First-principles data

formula & symmetry & functional & DOS(E$_{F}$) [per eV per atom] \\
\hline
B10 Be1 Pa2 & Pbam & r2SCAN meta-GGA & 0.47 \\
In2 Zr1 & Cmmm & r2SCAN meta-GGA & 0.35 \\
BaScAu & P4/nmm & r2SCAN meta-GGA & 1.20 \\
Co1 Ir1 Mg2 P2 & Ibam & r2SCAN meta-GGA & 0.34 \\
Cu6 Mg6 Zn1 & P6/mmm & r2SCAN meta-GGA & 0.30 \\
Ag1 Pt5 Zn4 & P4/mmm & r2SCAN meta-GGA & 0.25 \\
As3 Cd4 Rb1 & R$\bar{3}$m & r²SCAN+rVV10 & 0.012 \\
Al1 Ba1 Ca2 & P4mm & r2SCAN meta-GGA & 0.64 \\
La3Cu4Sn2Ge2 & Immm & r2SCAN meta-GGA & 0.25 \\
ZrNbZn17 & R3m & r2SCAN meta-GGA & 0.28 \\
Ca1 In4 Mg2 & I4/mmm & r2SCAN meta-GGA & 0.42 \\
Au5 Mg4 Sc1 & P4/mmm & r2SCAN meta-GGA & 0.35 \\
Co1 Si2 Th2 & C2/m & r2SCAN meta-GGA & 0.71 \\
Ca1 Rh1 Sb2 & P4/nmm & r2SCAN meta-GGA & 0.56 \\
B1 Mn1 Ta1 & P$\bar{6}$2m & r2SCAN meta-GGA & 0.35 \\
Au1 Ca1 Mg1 & Pnma & r2SCAN meta-GGA & 0.47 \\